Simulation summary

Q: What does r2SCAN give for trigonal BiGaSeO6 (P-31c) (temperature: 300 K)?
A: The lattice thermal conductivity (a) is 5.4 W/(m K), the lattice thermal conductivity (b) is 5.4 W/(m K) and the lattice thermal conductivity (c) is 4.3 W/(m K).

Q: What does r2SCAN give for trigonal Sr3GaTi2O9 (P-3m1)?
A: The nearest neighbours (Ti–O) is 1.92 Å, the nearest neighbours (Ga–O) is 1.96 Å and the nearest neighbours (Sr–O) is 2.76 Å.

Task: estimate the r2SCAN result for cubic Sc12Pt6Bi (Im-3).
Answer: states at Fermi level with spin-orbit coupling 0.53 per eV per atom

Task: estimate the HSEsol result for tetragonal Sc2HfGa (P4/mmm).
Answer: elastic constant C13 74.74 GPa, elastic constant C33 112.8 GPa, elastic constant C44 96.08 GPa, Poisson's ratio (Hill average) 0.235, longitudinal speed of sound in a polycrystal 4.891 km/s and transverse speed of sound in a polycrystal 2.879 km/s

Task: estimate the r2SCAN result for hexagonal Zr6CuSe2 (P-62m).
Answer: interband ε2 (0.5 eV) 56, interband ε2 (0.75 eV) 46, interband ε2 (1 eV) 42, interband ε2 (1.25 eV) 39, interband ε2 (1.5 eV) 31 and interband ε2 (2 eV) 23

Q: What does r2SCAN give for triclinic ordered Sr0.25Ca1.75Ni (P1) ((100) in-plane biaxial strain of +4.5%)?
A: The longest distance from Ni to its first shell of neighbours is 2.317 Å and the strain normal to the (100) plane is -2.913 %.

Q: What does GLLB-SC give for orthorhombic ordered MgSe0.5S0.5 (Pmc2_1)?
A: The calculated band gap is 5.60 eV.

Task: estimate the r2SCAN result for Y3Ru2Sn3 (C2/m).
Answer: interband ε2 (0.5 eV) 64, interband ε2 (0.75 eV) 45, interband ε2 (1 eV) 34, interband ε2 (1.25 eV) 25, interband ε2 (1.5 eV) 26 and interband ε2 (2 eV) 20

Q: What does r2SCAN give for tetragonal Ba2Cu2CoO2S2(101) surface (I4/mmm) (terminated by a half layer of O over Ba, from the bulk band edges)?
A: The surface ionization energy is 3.09 eV.

Q: What does PBEsol give for a slab cut parallel to the (11-20) plane of LaAl2Ge2 (thickness ≈ 8 Å)?
A: The density of states within about 0.2 eV of the Fermi level is 0.535 states/eV per atom.

Task: estimate the r2SCAN result for hexagonal LuGaO3 (P6_3cm).
Answer: bulk over shear modulus 2.13, longitudinal sound speed 6.04 km/s, transverse sound speed 3.25 km/s, mean sound speed 3.63 km/s, Debye temperature 474 K and minimum lattice thermal conductivity 1.3 W/(m K)

Task: estimate the HSE06 with spin–orbit coupling result for conduction electrons in monoclinic BaPt2S4 (P2_1/m).
Answer: Seebeck coefficient at 600 K (doping 1e+18 per cm³) -628 μV/K, Seebeck coefficient at 600 K (doping 1e+19 per cm³) -429 μV/K, Seebeck coefficient at 600 K (doping 1e+20 per cm³) -233 μV/K and Seebeck coefficient at 600 K (doping 1e+21 per cm³) -65 μV/K